Computed values

Ni-Cu compound NiCu (space group Pmmn); HISS; magnetic moment per atom 0.48 μB per atom
Ni-Pt-In compound NiPt₂In₄ (space group R3̄m); DFT (r2SCAN); average Bader charge of Ni -0.24 e; average Bader charge of Pt -1.18 e; average Bader charge of In 0.65 e